Calculated properties

We ran DFT-r2SCAN on intermetallic PtSn4 (Ccce) and found that its L* value is 85, its redness (a*) is 0.00, its CIELAB yellow-blue coordinate b* is -1 and its C* value in CIELAB color space is 1.
We ran a photodiode's simulation (drift-diffusion, with HSE06's gap and AMSET on r2SCAN's bands) on the strontium lanthanum beryllium oxide SrLa2BeO5 (Pna21) and found that its photodiode 3 dB bandwidth is 1.48 GHz, its bandwidth-efficiency product (BEP) is 1.48 GHz, its saturation current density J_sat is 496.2 A/cm² and its QE at 193 nm is 100 %.
We ran DFT-r2SCAN on Ti3Ru4Ta (Pmmm) and found that its dimensionless electron–phonon coupling λ_el-ph is 0.247 and its 300 K electron mean free path is 20.02 nm.
When the magnesium indium phosphide MgInP (P3m1) is calculated with PET-OMat-S (machine-learned potential), the elastic modulus C44 is 11.84 GPa, the Poisson's ratio (Voigt–Reuss–Hill average) is 0.318, the longitudinal acoustic velocity (polycrystalline average) is 3.799 km/s, the polycrystalline shear wave velocity is 1.962 km/s and the Debye temperature from elastic constants is 229.1 K.